DFT results

Within r2SCAN meta-GGA, La12Mn5C15 (P-62m) is found to have a shortest C–C bond length of 1.34 angstrom, a Mn–C nearest-neighbor distance of 1.76 angstrom and a La–C nearest-neighbor distance of 2.57 angstrom.
SnTi<sub>2</sub>O<sub>6</sub> (P-31m) was studied in GGA-PBEsol, where its ε<sub>∞</sub> (isotropic average) equals 6.291, its average lattice thermal conductivity at 300 K equals 9.630 W m⁻¹ K⁻¹, its basal-plane (⊥ c) lattice thermal conductivity at T = 300 K equals 9.794 W m⁻¹ K⁻¹, its lattice contribution to the c-axis thermal conductivity at 300 K equals 9.300 W m⁻¹ K⁻¹ and its direction-averaged lattice contribution to the thermal conductivity at 300 K with every element isotopically pure equals 9.714 W m⁻¹ K⁻¹.